First-principles data

Q: What does r²SCAN give for CdIn<sub>2</sub>Se<sub>4</sub> (I-42m, tetragonal)?
A: The Frohlich coupling (hole) is 0.98 and the Frohlich coupling (electron) is 0.46.